Simulation summary

Compound  Symmetry  Method  Remark  Result
Ti4Co7Si6  Im-3m  DFT-r2SCAN  -  volume of the conventional unit cell (34 atoms) 410.4 Å³
intermetallic Li$_{2}$RhGa  F$\bar{4}$3m, #216  DFT-PBEsol  -  volume of the conventional unit cell (16 atoms) 206.9 Å³; volume per atom 12.93 Å³
Zr4Fe2Pt2Bi3Sb  C2  DFT-r2SCAN  -  volume of the conventional unit cell (24 atoms) 505.7 Å³; volume per atom 21.07 Å³
FeSi-type OsSi  P213  DFT-PBE  -  volume of the conventional unit cell 109.7 Å³; number of atoms in the cell 8
spinel In$_{2}$CdO$_{4}$  -  PBE+D3  -  volume of the conventional unit cell 793.0 Å³; number of atoms in the cell 56
Cl  I4/m, #87  HSE06+D3  -  volume of the conventional unit cell 580.4 Å³; number of atoms in the cell 16; volume per atom 36.27 Å³
Bi$_{2}$FeAlO$_{6}$ (bismuth iron aluminum oxide)  R3, #146  MACE-MPA-0 (machine-learned potential)  not the ground state  volume of the conventional unit cell (hexagonal axes, Z = 3) 370.7 Å³
tetragonal SnCsBr$_{3}$  -  MACE-MPA-0 (machine-learned potential)  -  volume of the conventional unit cell 405.1 Å³; number of atoms in the cell 10